Simulation summary

[r2SCAN+rVV10] Rb3MgH5 [I4/mcm]: magnetic moment = 0.00 μB/formula unit
[r2SCAN+rVV10] KAuPuS3 [Cmcm]: magnetic moment = 0.00 μB/formula unit
[r2SCAN+U] helvite (Be3Mn4Si3O12S) (remark: in its own antiferromagnetic order): magnetic moment = 0.00 μB/formula unit
[DFT-PBEsol] PbRe2O6 [P-31m] (remark: another spin order may be lower): magnetic moment = 1.79 μB/formula unit
[PBE+rVV10L] ZrTiFe2H2 [Amm2] (remark: another spin order may be lower): magnetic moment = 0.59 μB/formula unit
[r2SCAN+U] Ag3CrF7 [Cmmm]: magnetic moment = 2.00 μB/formula unit
[DFT-PBE] KMn2As2 [I4/mmm] (remark: not the ground state): magnetic moment = 3.79 μB/formula unit
[r2SCAN+rVV10] FeOCl-type zirconium nitride bromide: magnetic moment = 0.00 μB/formula unit
[DFT (r2SCAN)] Pb2YAgSe4 [C2/m]: magnetic moment = 0.00 μB/formula unit
[DFT (r2SCAN)] NaTl2Cu2F7 [I4/mmm]: magnetic moment = 0.00 μB/formula unit
[r2SCAN+rVV10] KNbS2 [P63/mmc]: magnetic moment = 0.00 μB/formula unit
[DFT (r2SCAN)] TiCoRuGe [F-43m]: magnetic moment = 0.00 μB/formula unit
[DFT (r2SCAN)] Cu2WO4 [P4/nbm]: magnetic moment = 0.00 μB/formula unit
[DFT (r2SCAN)] Ti3Co2Ir [P4/mmm]: magnetic moment = 2.54 μB/formula unit
[DFT (r2SCAN)] NaAlVF6 [Imma]: magnetic moment = 0.00 μB/formula unit
[r2SCAN+rVV10] indium arsenide [R3m]: magnetic moment = 0.00 μB/formula unit